Simulation summary

Y₈S₇ (I4/mmm, #139), neutral Va_Y (site 1 of 3), 30-atom supercell by HSE06 hybrid DFT → theoretical gap between filled and empty levels 0.000 eV